Crystal	Space group	Case	Method	Remark	Result
orthorhombic Ca6InPd5	Immm	-	DFT-r2SCAN	-	L* 85; CIE 1976 a* coordinate -1; b* coordinate in CIELAB colour space 13; C* (CIELAB color) 13
orthorhombic black phosphorus	-	hole transport	HSE06+SOC	-	(S²σ/τ)_max at T = 300 K 2.9 ×10¹⁰ W/(m K² s); (S²σ/τ)_max at T = 600 K 7.4 ×10¹⁰ W/(m K² s); (S²σ/τ)_max at T = 900 K 13 ×10¹⁰ W/(m K² s)
tetragonal AgCaCsTe2	I-4m2	-	PET-OMat-S+D3(BJ) (machine-learned potential)	-	formation energy from the elements -1.00 eV atom⁻¹
rhombohedral Br2CLu2	R-3m	-	r²SCAN+rVV10	-	electron effective mass in the ab plane 0.34 m_0; effective electron mass in the c direction 11 m_0
RbCa2Nb3O10	P4/mmm	electrons	HSE06+SOC	-	largest ratio of power factor to scattering time at 300 K with a thermopower of at least 100 μV/K in magnitude 4.0 ×10¹⁰ W/(m K² s); largest ratio of power factor to scattering time at 600 K with a thermopower of at least 100 μV/K in magnitude 12 ×10¹⁰ W/(m K² s)
C2H10ClFeN6O3S2	P-1	-	r²SCAN+rVV10	-	formation energy from the elements -0.41 eV atom⁻¹
rhombohedral GeSi5	R3	neutral Si vacancy defect (site 5 of 6), 48-atom supercell, Si-rich conditions	DFT-r2SCAN	doubtful: it includes the strain energy of another functional's geometry	defect formation enthalpy ΔHf 3.83 eV
monoclinic CuIrO6Sr3	C2/c	-	DFT-r2SCAN	-	stiffness matrix element C11 162 GPa; stiffness matrix element C12 77.0 GPa; stiffness matrix element C13 89.9 GPa; stiffness matrix element C22 169 GPa; stiffness matrix element C23 69.1 GPa; stiffness matrix element C33 196 GPa
LaBO3(100) (Pnma) with a Cr3C(011) (Pnma) overlayer	-	-	r²SCAN+rVV10	this method failed a lab check: work of separation	work of separation W_sep 2.17 J m-2
trigonal Br3Ge2I	P-3m1	-	SCAN0	doubtful: it includes the strain energy of another functional's geometry	excess enthalpy over a mechanical mixture of P-3m1 GeI2 and P-3m1 GeBr2 4.111 meV/atom
trigonal InPd4SnSr2	P-3m1	-	DFT-r2SCAN	-	DOS at EF with SOC 0.47 per eV per atom
R32 Ni3S2(01-12) on R-3m NaHF2(01-12)	-	-	r²SCAN+rVV10	-	shortest nearest-neighbour distance across the interface 1.99 Å
trigonal Cl6InNiRb	P312	-	r²SCAN+U+rVV10	-	spontaneous magnetization 0.091 T
CaMn2NbO6	P1	-	DFT-r2SCAN	-	net magnetic moment μ 0.10 Bohr magnetons per atom
orthorhombic Ag5Ga2La	Immm	-	DFT-r2SCAN	-	width of the energy range where the principal components of Re ε differ in sign 0.00 eV; mean ε2 over 800–2500 nm (interband only, no Drude term) 42
monoclinic BrFHRb	Cm	-	r²SCAN+rVV10	-	electron effective mass at 20° from the normal to the bc plane 0.37 m_0; me* along b 0.41 m_0; effective mass of electrons at an angle of 20° to the crystallographic c axis 0.45 m_0